DFT results

At the r2SCAN level, Sr2Au4Zn3Al in P-4m2, #115 shows a N_4d(EF) of Sr in states/(eV·Sr atom) of 0.54, a N_5d(EF) of Au in states/(eV·Au atom) of 0.062, a N_3d(EF) of Zn in states/(eV·Zn atom) of 0.006 and a N_3p(EF) of Al in states/(eV·Al atom) of 0.72.
According to rev-vdW-DF2, Li2PtS2 in Cmc21 has a theoretical density of 5.58 g/cm^3 and an E_hull (compound itself excluded from the hull) of 78 meV atom⁻¹.